At the r2SCAN level, Pd (at 6 GPa) shows an electrical resistivity at 300 K of 8 uOhm cm. Experimentally, Pd (Fm-3m) at ambient pressure has a resistivity of 10.7 μΩ cm (291 K, conductivity).
According to PBEsol, NiB [Cmcm] (+2% biaxial strain in the (001) plane) has an electrical resistivity at 300 K of 11 uOhm cm. Experiment gives unstrained NiB (Cmcm) a resistivity of 50 μΩ cm (298 K).
At the PBEsol level, CoTe [P6<sub>3</sub>/mmc] shows an electrical resistivity at 300 K of 18 uOhm cm.
At the r2SCAN level, LuS [Fm-3m] (on the lattice of ScS) shows an electrical resistivity at 300 K of 16 uOhm cm.
At the PBEsol level, Al<sub>2</sub>Si<sub>2</sub>Sr [P-3m1] (remark: doubtful) shows an electrical resistivity at 300 K of 54 uOhm cm.
At the r2SCAN level, BaPdSi [P2<sub>1</sub>3] shows an electrical resistivity at 300 K of 39 uOhm cm.
According to PBEsol, CuRh [P3m1] (on the lattice of AlCu) has an electrical resistivity at 300 K of 15 uOhm cm.
At the PBEsol level, Hf2CN [R3m] shows an electrical resistivity at 300 K of 16 uOhm cm.
At the r2SCAN level, AsBNb<sub>2</sub> [P6<sub>3</sub>/mmc] shows an electrical resistivity at 300 K of 32 uOhm cm.
At the r2SCAN level, hcp Li [P6<sub>3</sub>/mmc] (-3% uniaxial strain along [0001]) shows an electrical resistivity at 300 K of 9 uOhm cm. In the lab, unstrained Li (Im-3m) shows a resistivity of 8.55 μΩ cm (273 K, conductivity).
At the PBEsol level, B<sub>2</sub>LaN<sub>2</sub>Th [Amm2] shows an electrical resistivity at 300 K of 11 uOhm cm.
According to r2SCAN, AlB2-type B<sub>2</sub>Zr [P6/mmm] has an electrical resistivity at 300 K of 5 uOhm cm. Experiment gives it a resistivity of 9.2 μΩ cm (AlB2 type, 293 K).